Calculated properties

compound; space group; theory; result
Ag2 Al1 F6; P2_1/c; r2SCAN; "Vzz(Ag) -9.87 ×10²¹ V/m²; silver electric field gradient (EFG) asymmetry parameter 0.39; Vzz(Al) 0.99 ×10²¹ V/m²; aluminum electric field gradient (EFG) asymmetry parameter 0.35; unsigned quadrupole coupling constant (QCC) of Al 3.52 MHz; position of the highest-frequency peak in the aluminum NQR spectrum 1.03 MHz"
Tb2O2Te; I4/mmm; r2SCAN; highest LO frequency of the IR-active modes 556 cm⁻¹